According to the study of a defect (r²SCAN, against HSE06's band edges), H_i in Al28SiC20 in R-3 has a ΔHf of the defect at EF = E_VBM + Eg/2 in its most favorable growth limit of 1.23 eV.
According to the study of a defect (r²SCAN, against HSE06's band edges), Au_i in LuTa3O9 in P2_1/m has a ΔHf of the defect at EF = E_VBM + Eg/2 in its most favorable growth limit of 2.86 eV and a formation energy of interstitial Au at mid-gap, referenced to elemental Au of 2.86 eV.
At the the study of a defect (r²SCAN, against HSE06's band edges) level, interstitial Co in La3BiO6 in R-3 shows a ΔHf of the defect at EF = E_VBM + Eg/2 in its most favorable growth limit of 2.62 eV and a ΔEf of the interstitial (EF at mid-gap, μ of the pure element) of 2.53 eV.
At the the study of a defect (r²SCAN, against HSE06's band edges) level, Pd on B's site in B in Pnnm shows a ΔHf of the defect at EF = E_VBM + Eg/2 in its most favorable growth limit of 2.95 eV.
According to the study of a defect (r²SCAN+rVV10, against HSE06's band edges), V on Sn's site in MgBeSn2As4 in I-4 has a ΔHf of the defect at EF = E_VBM + Eg/2 in its most favorable growth limit of 1.51 eV and a ΔHf of the defect at EF = E_VBM + Eg/2 on its energetically preferred site, in its most favorable growth limit of 1.47 eV.
At the the study of a defect (r²SCAN, against HSE06's band edges) level, Lu on Sn's site in MgBeSn2P4 in I-4 shows a ΔHf of the defect at EF = E_VBM + Eg/2 in its most favorable growth limit of 1.86 eV and a ΔHf of the defect at EF = E_VBM + Eg/2 on its energetically preferred site, in its most favorable growth limit of 1.86 eV.
According to the study of a defect (r²SCAN, against HSE06's band edges, with one trapped carrier's self-interaction removed), I_i in Zn2SiO4-IV has a ΔHf of the defect at EF = E_VBM + Eg/2 in its most favorable growth limit of 5.30 eV and a ΔEf of the interstitial (EF at mid-gap, μ of the pure element) of 4.24 eV.
According to the study of a defect (r²SCAN, against HSE06's band edges), Mo_Si in cubic perovskite SrSiO3 has a ΔHf of the defect at EF = E_VBM + Eg/2 in its most favorable growth limit of -0.26 eV.